First-principles data

With r2SCAN+SOC, we obtain for C₆H₁₂O₆ in P2₁, No. 4 a magnitude of the valence-band spin splitting of 0.00 meV and an energy separation of the spin-split conduction bands of 0.00 meV.

Calculations on BaTi₅O₁₁ (barium pentatitanate) in P2₁/c, No. 14 with r2SCAN+SOC yield a magnitude of the valence-band spin splitting of 0.00 meV, a k-linear spin-splitting coefficient of the valence band of 0.00 eV Å, an energy separation of the spin-split conduction bands of 0.00 meV and a spin-splitting coefficient α_CB of 0.00 eV Å.

Calculations on Rb₂AgCaCl₅ in Cmc2₁, No. 36 with r2SCAN+SOC yield a magnitude of the valence-band spin splitting of 77 meV, a k-linear spin-splitting coefficient of the valence band of 0.49 eV Å and an energy separation of the spin-split conduction bands of 0.00 meV.

With r2SCAN+SOC, we obtain for ordered InI₀.₂Cl₀.₈ in C2/m, No. 12 a magnitude of the valence-band spin splitting of 0.00 meV, a k-linear spin-splitting coefficient of the valence band of 0.00 eV Å, an energy separation of the spin-split conduction bands of 0.00 meV and a spin-splitting coefficient α_CB of 0.00 eV Å.

Calculations on K₃TiO₃(NH₂) in P1̄, No. 2 with r2SCAN+SOC yield a magnitude of the valence-band spin splitting of 0.00 meV, a k-linear spin-splitting coefficient of the valence band of 0.00 eV Å, an energy separation of the spin-split conduction bands of 0.00 meV and a spin-splitting coefficient α_CB of 0.00 eV Å.

With r2SCAN+SOC, we obtain for RhSeBr in C2/m, No. 12 a magnitude of the valence-band spin splitting of 0.00 meV, a k-linear spin-splitting coefficient of the valence band of 0.00 eV Å, an energy separation of the spin-split conduction bands of 0.00 meV and a spin-splitting coefficient α_CB of 0.00 eV Å.

With r2SCAN+SOC, we obtain for C₂₀H₆F₁₀N₂ in P1̄, No. 2 a magnitude of the valence-band spin splitting of 0.00 meV, a k-linear spin-splitting coefficient of the valence band of 0.00 eV Å, an energy separation of the spin-split conduction bands of 0.00 meV and a spin-splitting coefficient α_CB of 0.00 eV Å.

Calculations on LiCaAlN2 in P21/c with r2SCAN+SOC yield a magnitude of the valence-band spin splitting of 0.00 meV, a k-linear spin-splitting coefficient of the valence band of 0.00 eV Å, an energy separation of the spin-split conduction bands of 0.00 meV and a spin-splitting coefficient α_CB of 0.00 eV Å.

With r2SCAN+SOC, we obtain for TaFeAs in F-43m a magnitude of the valence-band spin splitting of 0.00 meV, a k-linear spin-splitting coefficient of the valence band of 0.13 eV Å and an energy separation of the spin-split conduction bands of 0.00 meV.

Calculations on C₁₈H₁₂ in P2₁/c, No. 14 with r2SCAN+SOC yield a magnitude of the valence-band spin splitting of 0.00 meV, a k-linear spin-splitting coefficient of the valence band of 0.00 eV Å, an energy separation of the spin-split conduction bands of 0.00 meV and a spin-splitting coefficient α_CB of 0.00 eV Å.

With r2SCAN+SOC, we obtain for C₇H₂BrF₄NO in P1̄, No. 2 a magnitude of the valence-band spin splitting of 0.00 meV, a k-linear spin-splitting coefficient of the valence band of 0.00 eV Å, an energy separation of the spin-split conduction bands of 0.00 meV and a spin-splitting coefficient α_CB of 0.00 eV Å.

Calculations on BaAuSeF in Cmme, No. 67 with r2SCAN+SOC yield a magnitude of the valence-band spin splitting of 0.00 meV, a k-linear spin-splitting coefficient of the valence band of 0.00 eV Å, an energy separation of the spin-split conduction bands of 0.00 meV and a spin-splitting coefficient α_CB of 0.00 eV Å.

Calculations on Rb2LiInP2 in Ibam with r2SCAN+SOC yield a magnitude of the valence-band spin splitting of 0.00 meV, a k-linear spin-splitting coefficient of the valence band of 0.00 eV Å, an energy separation of the spin-split conduction bands of 0.00 meV and a spin-splitting coefficient α_CB of 0.00 eV Å.

With r2SCAN+SOC, we obtain for LuHSe in P6̄m2, No. 187 a magnitude of the valence-band spin splitting of 0.00 meV and an energy separation of the spin-split conduction bands of 0.00 meV.

With r2SCAN+SOC, we obtain for Y₃Ag₃SnS₈ in R3̄m, No. 166 a magnitude of the valence-band spin splitting of 0.00 meV, a k-linear spin-splitting coefficient of the valence band of 0.00 eV Å, an energy separation of the spin-split conduction bands of 0.00 meV and a spin-splitting coefficient α_CB of 0.00 eV Å.

With r2SCAN+SOC, we obtain for BaCuSb in I4₁md, No. 109 a magnitude of the valence-band spin splitting of 11 meV, an energy separation of the spin-split conduction bands of 0.00 meV and a spin-splitting coefficient α_CB of 0.25 eV Å.

Calculations on Na₂YNpO₆ in P2₁/c, No. 14 with r2SCAN+SOC yield a magnitude of the valence-band spin splitting of 0.00 meV, a k-linear spin-splitting coefficient of the valence band of 0.00 eV Å, an energy separation of the spin-split conduction bands of 0.00 meV and a spin-splitting coefficient α_CB of 0.00 eV Å.

With r2SCAN+SOC, we obtain for Ba₃Ga₂HfO₈ in P3̄m1, No. 164 a magnitude of the valence-band spin splitting of 0.00 meV, a k-linear spin-splitting coefficient of the valence band of 0.00 eV Å, an energy separation of the spin-split conduction bands of 0.00 meV and a spin-splitting coefficient α_CB of 0.00 eV Å.

With r2SCAN+SOC, we obtain for AgCuGa₂O₄ in P6̄m2, No. 187 a magnitude of the valence-band spin splitting of 0.00 meV and an energy separation of the spin-split conduction bands of 0.00 meV.

With r2SCAN+SOC, we obtain for BaAl₂GeS₆ in P1, No. 1 a magnitude of the valence-band spin splitting of 9 meV and an energy separation of the spin-split conduction bands of 3 meV.

With r2SCAN+SOC, we obtain for BiSbO₃ in C2/c, No. 15 a magnitude of the valence-band spin splitting of 0.00 meV, a k-linear spin-splitting coefficient of the valence band of 0.00 eV Å, an energy separation of the spin-split conduction bands of 0.00 meV and a spin-splitting coefficient α_CB of 0.00 eV Å.

Calculations on C₁₈H₃₀N₄S₂ in P1̄, No. 2 with r2SCAN+SOC yield a magnitude of the valence-band spin splitting of 0.00 meV, a k-linear spin-splitting coefficient of the valence band of 0.00 eV Å, an energy separation of the spin-split conduction bands of 0.00 meV and a spin-splitting coefficient α_CB of 0.00 eV Å.

Calculations on rock-salt lithium bromide in Fm3̄m, No. 225 with r2SCAN+SOC yield a magnitude of the valence-band spin splitting of 0.00 meV, a k-linear spin-splitting coefficient of the valence band of 0.00 eV Å, an energy separation of the spin-split conduction bands of 0.00 meV and a spin-splitting coefficient α_CB of 0.00 eV Å.

Calculations on LaPd₂F₁₁ in I4/mcm, No. 140 with r2SCAN+SOC yield a magnitude of the valence-band spin splitting of 0.00 meV, a k-linear spin-splitting coefficient of the valence band of 0.00 eV Å, an energy separation of the spin-split conduction bands of 0.00 meV and a spin-splitting coefficient α_CB of 0.00 eV Å.